First-principles data

InNbO4 (P2/c)
functional: DFT-PBEsol
lowest ω_opt(Γ) (< 0 if imaginary): 115.9 cm⁻¹
average linear CTE at 300 K: 4.186 ppm/°C
Gruneisen gamma at 300 K: 0.829
heat capacity at constant pressure (300 K): 115.08 J/(mol K)
S_298.15: 114.48 J/(mol K)

Hf₂SnSiO₈ (Immm)
functional: PET-OMAD-S (machine-learned potential)
lowest ω_opt(Γ) (< 0 if imaginary): 49.77 cm⁻¹
average linear CTE at 300 K: 4.349 ppm/°C
Gruneisen gamma at 300 K: 1.025
heat capacity at constant pressure (300 K): 221.2 J/(mol K)
S_298.15: 208.6 J/(mol K)

A15 IrMo₃
functional: DFT-PBEsol
lowest ω_opt(Γ) (< 0 if imaginary): 91.92 cm⁻¹
average linear CTE at 300 K: 6.729 ppm/°C
Gruneisen gamma at 300 K: 2.301
heat capacity at constant pressure (300 K): 99.00 J/(mol K)
S_298.15: 140.72 J/(mol K)

Al₂GaInN₄ (Cm)
functional: DFT-PBEsol
lowest ω_opt(Γ) (< 0 if imaginary): 122.0 cm⁻¹
average linear CTE at 300 K: 3.387 ppm/°C
Gruneisen gamma at 300 K: 0.751
heat capacity at constant pressure (300 K): 138.16 J/(mol K)
S_298.15: 122.00 J/(mol K)

RhTi₂ (I4/mmm)
functional: PET-OMAD-S (machine-learned potential)
lowest ω_opt(Γ) (< 0 if imaginary): 179.9 cm⁻¹
average linear CTE at 300 K: 10.07 ppm/°C
Gruneisen gamma at 300 K: 1.833
heat capacity at constant pressure (300 K): 69.90 J/(mol K)
S_298.15: 84.57 J/(mol K)

BeGeAs2 (I-42d)
functional: DFT-PBEsol
lowest ω_opt(Γ) (< 0 if imaginary): 95.19 cm⁻¹
average linear CTE at 300 K: 5.490 ppm/°C
Gruneisen gamma at 300 K: 0.691
heat capacity at constant pressure (300 K): 85.44 J/(mol K)
S_298.15: 106.56 J/(mol K)

HfPdCuIn (F-43m)
functional: DFT-PBEsol
lowest ω_opt(Γ) (< 0 if imaginary): 115.9 cm⁻¹
average linear CTE at 300 K: 12.09 ppm/°C
Gruneisen gamma at 300 K: 2.239
heat capacity at constant pressure (300 K): 100.20 J/(mol K)
S_298.15: 165.08 J/(mol K)

GaAlTe3 (R32)
functional: DFT-r2SCAN
lowest ω_opt(Γ) (< 0 if imaginary): 40.09 cm⁻¹
average linear CTE at 300 K: 14.47 ppm/°C
Gruneisen gamma at 300 K: 1.650
heat capacity at constant pressure (300 K): 123.00 J/(mol K)
S_298.15: 204.70 J/(mol K)

CdP4 (P21/c)
functional: PET-OMAD-S (machine-learned potential)
lowest ω_opt(Γ) (< 0 if imaginary): 24.15 cm⁻¹
average linear CTE at 300 K: 6.408 ppm/°C
Gruneisen gamma at 300 K: 0.652
heat capacity at constant pressure (300 K): 109.05 J/(mol K)
S_298.15: 149.00 J/(mol K)

MgAs₂ (I4₁22)
functional: DFT-PBEsol
lowest ω_opt(Γ) (< 0 if imaginary): 73.13 cm⁻¹
average linear CTE at 300 K: 4.673 ppm/°C
Gruneisen gamma at 300 K: 0.345
heat capacity at constant pressure (300 K): 69.87 J/(mol K)
S_298.15: 103.17 J/(mol K)

GaAl2As3 (C2221)
functional: DFT-PBEsol
lowest ω_opt(Γ) (< 0 if imaginary): 73.17 cm⁻¹
ε_∞ (isotropic average): 10.74
average linear CTE at 300 K: 4.549 ppm/°C
Gruneisen gamma at 300 K: 0.597
heat capacity at constant pressure (300 K): 135.12 J/(mol K)
S_298.15: 176.52 J/(mol K)

PtTi₂ (I4/mmm)
functional: DFT-r2SCAN
lowest ω_opt(Γ) (< 0 if imaginary): 143.5 cm⁻¹
average linear CTE at 300 K: 9.630 ppm/°C
Gruneisen gamma at 300 K: 2.039
heat capacity at constant pressure (300 K): 71.73 J/(mol K)
S_298.15: 99.81 J/(mol K)

Sc₃Te (Cmcm)
functional: DFT-r2SCAN
lowest ω_opt(Γ) (< 0 if imaginary): 81.97 cm⁻¹
average linear CTE at 300 K: 12.25 ppm/°C
Gruneisen gamma at 300 K: 1.488
heat capacity at constant pressure (300 K): 99.00 J/(mol K)
S_298.15: 137.76 J/(mol K)

AlWO₄ (C2/m)
functional: PET-OMAD-S (machine-learned potential)
lowest ω_opt(Γ) (< 0 if imaginary): 163.3 cm⁻¹
average linear CTE at 300 K: 4.120 ppm/°C
Gruneisen gamma at 300 K: 1.042
heat capacity at constant pressure (300 K): 104.76 J/(mol K)
S_298.15: 83.88 J/(mol K)

BiAuBa₂ (Fm3̄m)
functional: DFT-r2SCAN
lowest ω_opt(Γ) (< 0 if imaginary): 34.89 cm⁻¹
average linear CTE at 300 K: 21.88 ppm/°C
Gruneisen gamma at 300 K: 1.904
heat capacity at constant pressure (300 K): 102.68 J/(mol K)
S_298.15: 234.32 J/(mol K)

InKS₂ (R3m)
functional: PET-OMAD-S (machine-learned potential)
lowest ω_opt(Γ) (< 0 if imaginary): 91.38 cm⁻¹
average linear CTE at 300 K: 15.49 ppm/°C
basal-plane linear expansion coefficient α_⊥ at 300 K: 17.53 ppm/°C
c-axis coefficient of thermal expansion (CTE) at 300 K: 11.39 ppm/°C
Gruneisen gamma at 300 K: 1.288
heat capacity at constant pressure (300 K): 95.68 J/(mol K)

HfLu₂MgO₆ (R3̄)
functional: DFT-r2SCAN
lowest ω_opt(Γ) (< 0 if imaginary): 107.2 cm⁻¹
average linear CTE at 300 K: 3.145 ppm/°C
Gruneisen gamma at 300 K: 0.387
heat capacity at constant pressure (300 K): 194.7 J/(mol K)
S_298.15: 202.1 J/(mol K)

pyrite-type SiN₂
functional: DFT-PBEsol
lowest ω_opt(Γ) (< 0 if imaginary): 402.2 cm⁻¹
average linear CTE at 300 K: 3.127 ppm/°C
Gruneisen gamma at 300 K: 1.167
heat capacity at constant pressure (300 K): 36.18 J/(mol K)
S_298.15: 18.165 J/(mol K)

full-Heusler Pd₂MgSb
functional: DFT-PBEsol
lowest ω_opt(Γ) (< 0 if imaginary): 90.40 cm⁻¹
average linear CTE at 300 K: 18.98 ppm/°C
Gruneisen gamma at 300 K: 2.929
heat capacity at constant pressure (300 K): 101.64 J/(mol K)
S_298.15: 168.48 J/(mol K)

SrMg5Bi4 (P-3m1)
functional: DFT-r2SCAN
lowest ω_opt(Γ) (< 0 if imaginary): 33.23 cm⁻¹
average linear CTE at 300 K: 17.85 ppm/°C
Gruneisen gamma at 300 K: 1.571
heat capacity at constant pressure (300 K): 245.2 J/(mol K)
S_298.15: 420.8 J/(mol K)

BaO (P63/mmc), started as wurtzite
functional: PET-OMAD-S (machine-learned potential)
lowest ω_opt(Γ) (< 0 if imaginary): 73.03 cm⁻¹
average linear CTE at 300 K: 10.25 ppm/°C
basal-plane linear expansion coefficient α_⊥ at 300 K: 6.616 ppm/°C
c-axis coefficient of thermal expansion (CTE) at 300 K: 17.53 ppm/°C
Gruneisen gamma at 300 K: 1.156
heat capacity at constant pressure (300 K): 46.82 J/(mol K)
expt.: BaO (Fm-3m): Grüneisen parameter 1.56, heat capacity 47.3 J/(mol K) (298.15 K); BaO (NaCl type, Fm-3m): linear thermal expansion coefficient 12.8 10⁻⁶/K (mean coefficient on heating, labelled alpha-1000); BaO (cubic, Fm-3m): linear thermal expansion coefficient 17.8 10⁻⁶/K

CuSr₂O₂Br (R3̄m)
functional: DFT-PBEsol
lowest ω_opt(Γ) (< 0 if imaginary): 56.36 cm⁻¹
average linear CTE at 300 K: 11.39 ppm/°C
Gruneisen gamma at 300 K: 1.088
heat capacity at constant pressure (300 K): 133.62 J/(mol K)
S_298.15: 194.46 J/(mol K)

A15 Nb₃Te
functional: PET-OMAD-S (machine-learned potential)
lowest ω_opt(Γ) (< 0 if imaginary): 116.3 cm⁻¹
average linear CTE at 300 K: 8.239 ppm/°C
Gruneisen gamma at 300 K: 1.951
heat capacity at constant pressure (300 K): 95.80 J/(mol K)
S_298.15: 129.08 J/(mol K)

FeB-type HfSi (Pnma)
functional: DFT-PBEsol
lowest ω_opt(Γ) (< 0 if imaginary): 111.1 cm⁻¹
average linear CTE at 300 K: 7.226 ppm/°C
Gruneisen gamma at 300 K: 1.593
heat capacity at constant pressure (300 K): 44.78 J/(mol K)
S_298.15: 53.86 J/(mol K)

PdHf₂ (I4/mmm)
functional: DFT-PBEsol
lowest ω_opt(Γ) (< 0 if imaginary): 115.9 cm⁻¹
average linear CTE at 300 K: 9.654 ppm/°C
Gruneisen gamma at 300 K: 1.969
heat capacity at constant pressure (300 K): 75.48 J/(mol K)
S_298.15: 127.14 J/(mol K)

CaIrO3-type magnesium metasilicate (MgSiO3)
functional: DFT-r2SCAN
lowest ω_opt(Γ) (< 0 if imaginary): 205.4 cm⁻¹
average linear CTE at 300 K: 8.198 ppm/°C
Gruneisen gamma at 300 K: 1.698
heat capacity at constant pressure (300 K): 80.65 J/(mol K)
S_298.15: 55.45 J/(mol K)
expt.: MgSiO3 (enstatite, Pbca): Grüneisen parameter 1.23 (300 K), standard entropy 67.9 J/(mol K) (298 K); MgSiO3 (phase not stated): linear thermal expansion coefficient 12 10⁻⁶/K, heat capacity 19.586 cal/(mol K) (298 K)

trigonal BaSi2 (P-3m1), at 1 GPa
functional: DFT-r2SCAN
lowest ω_opt(Γ) (< 0 if imaginary): 142.6 cm⁻¹
average linear CTE at 300 K: 9.556 ppm/°C
basal-plane linear expansion coefficient α_⊥ at 300 K: 9.251 ppm/°C
c-axis coefficient of thermal expansion (CTE) at 300 K: 10.17 ppm/°C
Gruneisen gamma at 300 K: 1.111
heat capacity at constant pressure (300 K): 69.21 J/(mol K)
expt.: BaSi2 (Pnma) at ambient pressure: linear thermal expansion coefficient 8.2 10⁻⁶/K (293 to 923 K), linear thermal expansion coefficient 8.4 10⁻⁶/K (300 to 1373 K)

Mg₅S₄Se (I4/mmm)
functional: PET-OMAD-S (machine-learned potential)
lowest ω_opt(Γ) (< 0 if imaginary): 74.72 cm⁻¹
average linear CTE at 300 K: 15.26 ppm/°C
Gruneisen gamma at 300 K: 1.537
heat capacity at constant pressure (300 K): 233.5 J/(mol K)
S_298.15: 284.3 J/(mol K)

PdIrSi (F4̄3m)
functional: DFT (LDA)
lowest ω_opt(Γ) (< 0 if imaginary): 212.9 cm⁻¹
average linear CTE at 300 K: 6.540 ppm/°C
Gruneisen gamma at 300 K: 1.866
heat capacity at constant pressure (300 K): 68.19 J/(mol K)
S_298.15: 83.97 J/(mol K)

La₂AsTe (P4/mmm)
functional: DFT-r2SCAN
lowest ω_opt(Γ) (< 0 if imaginary): 68.14 cm⁻¹
average linear CTE at 300 K: 11.14 ppm/°C
basal-plane linear expansion coefficient α_⊥ at 300 K: 11.48 ppm/°C
c-axis coefficient of thermal expansion (CTE) at 300 K: 10.47 ppm/°C
Gruneisen gamma at 300 K: 1.696
heat capacity at constant pressure (300 K): 100.04 J/(mol K)

Al₂Ga₂InSb₅ (I4̄m2)
functional: DFT-PBEsol
lowest ω_opt(Γ) (< 0 if imaginary): 36.45 cm⁻¹
average linear CTE at 300 K: 4.178 ppm/°C
Gruneisen gamma at 300 K: 0.488
heat capacity at constant pressure (300 K): 235.2 J/(mol K)
S_298.15: 385.3 J/(mol K)

C₂GeSi₇ (Imm2)
functional: DFT-PBEsol
lowest ω_opt(Γ) (< 0 if imaginary): 93.38 cm⁻¹
average linear CTE at 300 K: 1.738 ppm/°C
Gruneisen gamma at 300 K: 0.307
heat capacity at constant pressure (300 K): 190.5 J/(mol K)
S_298.15: 187.6 J/(mol K)